{"formula": "Ca2O2Cl2", "sg": "C2/m, monoclinic", "xc": "r2SCAN+rVV10", "calculated band gap [eV]": 3.44}
{"formula": "HgIn(11-20) [R-3m]/MoP(10-10) [P-6m2] stack", "xc": "r2SCAN+rVV10", "interfacial work of separation [J/m2]": 1.36, "shortest nearest-neighbour distance across the interface [Å]": 2.62, "V_CPD [eV]": -1.39}
{"formula": "Zn2Sr2As3", "sg": "C2/m, monoclinic", "case": "(1 0 -1)-oriented surface", "xc": "HSE06, as a correction to r2SCAN+rVV10", "remark": "about 0.5 eV more on a face of like energy", "surface ionisation energy (IE) of the most stable crystal face calculated with HSE06 [eV]": 3.34, "surface electron affinity (EA) from the HSE06 hybrid functional [eV]": 2.65}
{"formula": "AcBa2KS4", "sg": "P2/m, monoclinic", "xc": "r2SCAN+rVV10", "mean Bader atomic volume of potassium [Å3]": 20.3, "mean Bader atomic volume of barium [Å3]": 27.6, "mean Bader atomic volume of actinium [Å3]": 25.9, "mean Bader atomic volume of sulfur [Å3]": 37.0}
{"formula": "HfLi8O6", "sg": "R-3, rhombohedral", "xc": "DFT-r2SCAN", "principal component of the electric field gradient at the hafnium site [×10²¹ V/m²]": -6.11, "EFG asymmetry (Hf)": 0.00, "magnitude of CQ(Hf) [MHz]": 498, "max. NQR freq. (Hf) [MHz]": 107, "principal component of the electric field gradient at the oxygen site [×10²¹ V/m²]": -1.01, "EFG asymmetry (O)": 0.67}
{"formula": "Sn2MnSbO8", "sg": "Cmmm, orthorhombic", "xc": "PBEsol+SOC", "density of states within about 0.4 eV of the Fermi energy [states/eV per atom]": 0.142, "max. atomic spin moment ms [μ_B]": 3.614, "highest atom-resolved orbital moment mL in absolute value [μ_B]": 0.008}
{"formula": "NaYSiO4 (sodium yttrium orthosilicate)", "sg": "Pnma, orthorhombic", "case": "for T = 300 K", "xc": "DFT-r2SCAN", "median free path ℓ of the phonons that carry heat [nm]": 27, "median group speed of heat-conducting phonon modes [km/s]": 3.4, "median τ of heat-carrying phonons [ps]": 7.6}
{"formula": "Y2TaPt3Si4", "sg": "P-4m2", "xc": "DFT-r2SCAN", "unscreened Drude plasma energy [eV]": 3.22, "smallest principal value of unscreened ħω_p [eV]": 1.53, "energy of the lowest plasmon mode [eV]": 18.10, "opaque-surface solar absorptance α_sol [%]": 47, "daylight transmission at 10 nm thickness [%]": 26, "hyperbolic spectral bandwidth Δ(ħω) [eV]": 0.08}